Calculated properties

Crystal & Symmetry & Theory & Result \\
\hline
CsAgCl$_{2}$ & P4/nmm & r2SCAN, averaged at 300 K & average hole effective mass 1.67 m₀ \\
LiSrAs & Pnma & a calculation of effective masses (r2SCAN on HSE06's structure, without spin-orbit coupling) & average hole effective mass 0.51 m₀; conduction-band density of states effective mass 0.66 m₀; smallest principal value of the conduction-band effective mass tensor 0.24 m₀; electron effective mass in the heaviest direction 1.30 m₀; energy separation to the next conduction band at the CBM 0.47 eV; hole DOS mass 0.58 m₀ \\
Cd$_{2}$SbI & I-42d & r2SCAN+rVV10, averaged at 300 K & average hole effective mass 0.81 m₀ \\
TlSbAs4S2 & Pc, #7 & r2SCAN+rVV10, averaged at 300 K & average hole effective mass 1.18 m₀ \\